Computed values

| crystal | space group | functional | result |
|---|---|---|---|
| MnUF₆ (manganese uranium fluoride) | R3̄, rhombohedral | r2SCAN+rVV10 | unit cell volume (hexagonal axes) 365.8 Å³; number of formula units Z 3 |
| ScGa₂Al₃N₆ (scandium gallium aluminum nitride) | P3m1, trigonal | MACE-MPA-0 (machine-learned potential) | unit cell volume (12 atoms) 139.3 Å³ |
| intermetallic TaNbAu₄ | Cmmm, orthorhombic | BEEF-vdW | volume of the unit cell 213.9 Å³; number of atoms in the cell 12 |
| PtBr₂ (platinum bromide) | R3̄, rhombohedral | r2SCAN+rVV10 | volume of the conventional unit cell (hexagonal axes) 817.6 Å³; number of formula units Z 9 |
| Fe₆Al₂B (iron aluminum boride) | P6̄2m, hexagonal | r²SCAN | unit cell volume (Z = 1) 103.7 Å³; volume per atom 11.52 Å³ |
| Hg₂OS | P2, monoclinic | r2SCAN+rVV10 | conventional cell volume 343.8 Å³; number of atoms in the cell 16 |
| PdTlAs (palladium thallium arsenide) | C2/m, monoclinic | r²SCAN | unit cell volume 286.3 Å³; number of atoms in the cell 12; volume per atom 23.86 Å³ |
| Ta₂WMoP₄ (tantalum tungsten molybdenum phosphide) | P6̄m2, hexagonal | SevenNet-l3i5 (machine-learned potential) | unit cell volume 123.0 Å³; number of atoms in the cell 8 |
| Pt₂Co₅NiGe₄ (platinum cobalt nickel germanide) | Fmm2, orthorhombic | MACE-MPA-0 (machine-learned potential) | unit cell volume 633.3 Å³; number of formula units Z 4 |
| YPtP (yttrium platinum phosphide) | P6̄m2, hexagonal | PET-MAD-S 1.6 (machine-learned potential) | unit cell volume 57.08 Å³; number of atoms in the cell 3; volume per atom 19.03 Å³ |
| MgIn₂As (magnesium indium arsenide) | Cm, monoclinic | GGA-PBEsol | volume of the unit cell 191.6 Å³; number of formula units Z 2 |
| K₃Ag(CN)₃ | P1̄, triclinic | r²SCAN | volume of the conventional unit cell (Z = 2) 536.2 Å³ |
| BaFe₂ZrO₆ (barium iron zirconium oxide) | R3, rhombohedral | GGA-PBE | cell volume V (hexagonal axes) 380.9 Å³; number of atoms in the cell 30 |
| intermetallic ZrTi₂Ga | P2/m, monoclinic | r²SCAN | unit cell volume 144.0 Å³; number of formula units Z 2 |
| Cu₃SnSe₃S | Cm, monoclinic | r²SCAN | unit cell volume 344.3 Å³; number of formula units Z 2 |
| Cs₂Pt₃HfTe₆ (cesium platinum hafnium telluride) | R3̄m, rhombohedral | r2SCAN+rVV10 | cell volume V (hexagonal axes, 36 atoms) 1179 Å³ |